Calculated properties

When B2 AlNi in #221 (-2% [110] uniaxial strain) is calculated with PBEsol+DMFT, the electronic heat capacity coefficient γ is 1.974 mJ/(mol K²).
When NbTa2N3 in #38 is calculated with PBEsol+DMFT, the electronic heat capacity coefficient γ is 0.468 mJ/(mol K²).
When Ru2SrO6 in #162 is calculated with PBEsol+DMFT, the electronic heat capacity coefficient γ is 9.603 mJ/(mol K²).
When the (101) surface of CoCuSn4 in P4/mmm (3.6 Å film) is calculated with PBEsol+DMFT, the electronic heat capacity coefficient γ is 28.098 mJ/(mol K²).
We ran PBEsol+DMFT on V3MoSi2 in Fmm2 and found that its electronic heat capacity coefficient γ is 23.010 mJ/(mol K²).
When MoNb2TaP4 in #156 is calculated with PBEsol+DMFT, the electronic heat capacity coefficient γ is 6.856 mJ/(mol K²).
When Al6NbTi in #67 is calculated with PBEsol+DMFT, the electronic heat capacity coefficient γ is 6.624 mJ/(mol K²).
We ran PBEsol+DMFT on RhCoNi2Cu2 in Cm and found that its electronic heat capacity coefficient γ is 81.54 mJ/(mol K²).